- Na3Ba2CaSb2Bi (space group Amm2, no. 38): DFT-HSE06 mean distance from Ca to its 15 nearest neighbours 3.843 Å